r²SCAN run on Y5Ni2Pd (I4/mcm) finished: nearest neighbours (Ni–Ni) = 2.62 Å, nearest neighbours (Y–Ni) = 2.87 Å, nearest neighbours (Y–Pd) = 3.16 Å